First-principles data

- tetragonal Ge3O4 [P42/mbc], chlorine atom occupying an oxygen lattice site, Wyckoff position 8g (0.33, 0.83, 0.25): r2SCAN with HSE06 band edges ZPL for capture of a valence-band hole (initial charge state 0) 2.23 eV, lattice relaxation energy for hole capture by the 0 charge state 0.70 eV, avg. phonon energy (h⁺ capture at q = 0) 40 meV, lower-bound Huang-Rhys factor for capture of a hole by the defect with charge 0 17.3, classical barrier ΔEb for non-radiative hole capture in the 0 charge state 0.85 eV, emission maximum assuming radiative hole capture by a center of charge 0 1.53 eV
- Ca2MgAu4Sn3 [P-4m2]: DFT-r2SCAN heat of formation -0.6 eV/atom
- interface between Al0.8Lu0.2O1.5 and GaN: r2SCAN with hybrid band edges (remark: a learned potential made the glass) valence-band offset (GaN minus Al0.8Lu0.2O1.5) 1.322 eV
- TaTi2 [Cmmm]: DFT-r2SCAN crystallographic density Dx 8.807 g/cm³, average nearest-neighbour interatomic distance 2.807 Å, unit cell dimension a 4.586 Å, lattice parameter b 13.63 Å, unit-cell parameter c 3.339 Å, average Ti-site bond length (8 nearest neighbors) 2.832 Å
- fluorite-type magnesium hydride: RPA@r2SCAN heat of formation -0.2 eV/atom; vs expt.: MgH2 (rutile, P42/mnm): formation enthalpy -75.3 kJ/mol
- monoclinic CoTe5 [P2/m]: DFT-r2SCAN (remark: doubtful) density of states within about 0.4 eV of the Fermi energy 0.489 states/eV per atom, ω_max(Γ) of the simulation cell 220.6 cm-1
- trigonal CoN2F2 [P-3m1]: r2SCAN+rVV10 shifted to the HSE06 gap long-wavelength refractive index 1.46, high-frequency dielectric constant 2.14, index of refraction n for 589 nm light 1.47, optical birefringence (λ → ∞) 0.078, birefringence value (Δn) at λ = 589 nm 0.079, constringence 89
- orthorhombic Sr2GaSi3 [Pmm2]: DFT-r2SCAN optical absorption per unit volume of a small spherical particle in water between 400 and 700 nm 17 μm²/μm³, optical absorption per unit volume of a small spherical particle in water between 700 and 1350 nm 11 μm²/μm³
- Cs2NbSeS2 [C2/m]: r2SCAN+rVV10 shifted to the HSE06 gap calculated absorption threshold measured from the band-gap energy 0.27 eV, direct-transition absorption onset at α = 10 × 10⁴ cm⁻¹ 3.49 eV, absorption coefficient at 589 nm from direct transitions 1.3 per μm, ideal PCE at 0.5 μm absorber thickness (direct transitions only) 13.1 %
- CdGaAsSe [R3m]: DFT-r2SCAN (remark: without LO-TO splitting) highest optical phonon frequency at Γ 245 cm-1
- Sr on InP(110): DFT-r2SCAN interfacial energy γ -2.64 J m⁻²
- CdSnSeO6 [P312]: DFT-PBEsol (remark: without LO-TO splitting) highest optical phonon frequency at Γ 650 cm-1
- MnSn2Se3 [Pnma]: r2SCAN+rVV10 centre of gravity of the occupied Se 4p states with respect to the top of the valence band -3.20 eV
- orthorhombic Ti4Mn3Pt [Pmmm]: r2SCAN with spin–orbit coupling magnetocrystalline anisotropy K 0.41 MJ/m³, magneto-crystalline anisotropy energy E_MCA 0.095 meV per magnetic atom, spin-only magnetisation 0.09 T
- YIrH6 [R-3m]: DFT-PBEsol lowest zone-center optical phonon frequency (negative if imaginary) 63.16 cm-1
- monoclinic SrRu2Si [P21/m]: DFT-r2SCAN heat of formation -0.4 eV/atom
- orthorhombic Ag2H2F5 [Immm], (100) surface, thickness t = 7.1 Å: DFT-HSE06 surface IP 7.9 eV
- MoSi2-type Au2Al, lead atom occupying an aluminum lattice site, 1-in-9 replacement: DFT-PBEsol substitution energy 2.2 eV
- triclinic C2H12Cl2N8O10Sr [P-1]: r2SCAN+rVV10 shifted to the HSE06 gap long-wavelength refractive index 1.59, high-frequency dielectric constant 2.52, index of refraction n for 589 nm light 1.60, optical birefringence (λ → ∞) 0.064, birefringence value (Δn) at λ = 589 nm 0.068, constringence 64
- cubic LaMgZn2 [Fm-3m]: DFT-r2SCAN interband ε2 at 3 eV 12, interband ε2 at 5 eV 5.6
- MgSnTeO6 [P-31c], at 600 K: DFT-r2SCAN intragrain lattice thermal conductivity along a for a grain size of 100 nm 4.2 W m⁻¹ K⁻¹, b-axis κph within one 100 nm crystallite 4.2 W m⁻¹ K⁻¹, phonon thermal conductivity in the c direction inside one 100 nm grain 2.0 W m⁻¹ K⁻¹
- orthorhombic CaRh2O4 [Pnma]: DFT-r2SCAN ε(0) 13
- monoclinic SrCaTi2Ge2O10 [P21], absolute temperature 300 K: DFT-r2SCAN median phonon MFP for thermal transport 16 nm, median group speed of heat-conducting phonon modes 3.1 km s⁻¹, median phonon scattering time for heat-carrying modes 4.6 ps
- tetragonal SrHfN2 [P4/nmm]: r2SCAN shifted to the HSE06 gap calculated absorption threshold measured from the band-gap energy 0.00 eV, direct-transition absorption onset at α = 10 × 10⁴ cm⁻¹ 3.65 eV, absorption coefficient at 589 nm from direct transitions 0.00 per μm, ideal PCE at 0.5 μm absorber thickness (direct transitions only) 10.4 %
- tetragonal MoSn4 [I-42m]: PET-OMat-S (machine-learned potential) heat of formation 0.1 eV/atom
- rhombohedral Zn2CrV3O8 [R-3], absolute temperature 600 K: r2SCAN+U phonon thermal conductivity 11 W m⁻¹ K⁻¹, isotopically pure lattice thermal conductivity 11 W m⁻¹ K⁻¹, lattice thermal conductivity κL for 100 nm grains 6.7 W m⁻¹ K⁻¹, thermal diffusivity due to phonons 3.0 mm²/s, volumetric specific heat at constant volume 3.62 MJ/(m³ K), heat-capacity-weighted phonon–phonon linewidth in per cent of frequency 2.0
- cubic ZrNi4Zn [F-43m]: DFT-r2SCAN spectral bandwidth of optical hyperbolicity 0.00 eV, C* 9, CIE 1976 lightness (L*) 79, a* (CIE 1976 L*a*b*) 8, b* 5, lowest principal plasma energy 2.97 eV
- triclinic AgB12H12 [P-1]: DFT-HSE06 calculated Eg 0.9 eV
- Cd2PdPuO6 [C2/m]: DFT-HSE06 calculated Eg 2.0 eV
- monoclinic Dy2Al3Si2 [C2/m]: DFT-r2SCAN C11 199 GPa, C12 53.6 GPa, C13 31.2 GPa, C22 175 GPa, C23 65.9 GPa, C33 173 GPa
- tetragonal MoNi6Zn [P4/mmm], lattice fixed to that of MoPd6Zn: AM05 calculated Eg 0.0 eV
- amorphous TiTaOx (Ti:Ta = 81:19): r2SCAN with HSE06's shift (remark: a learned potential made the glass) calculated E_Tauc 3.995 eV, real part of the refractive index at 633 nm 2.403